r2SCAN, static, by perturbation theory predicts that BaHg2Te3 (P-62m) has a powder-averaged static d of 80.85 pm/V and a largest static d for like polarisations of 117.16 pm/V.